Nb$_{12}$CrMn$_{3}$ [Fm$\bar{3}$, no. 202] by DFT-r2SCAN → conventional cell volume (64 atoms) 1103 Å³
MgRh$_{2}$B$_{2}$ [Fddd, no. 70] by DFT-r2SCAN → cell volume V 534.4 Å³, number of atoms in the cell 40